Calculated properties

[DFT (r2SCAN)] Li₂USe₃ in #12: spin polarization of the current = 100 %
[r2SCAN+rVV10] InUI₆ in #12: spin polarization of the current = 91 %
[DFT (r2SCAN)] KY2Ti2O5S2 in P4/mmm: spin polarization of the current = 100 %
[r2SCAN+rVV10] Rb₂CoMnS₄ in #70: spin polarization of the current = 100 %
[DFT (r2SCAN)] Cs₃Na₂ScF₉ in #164: spin polarization of the current = -100 %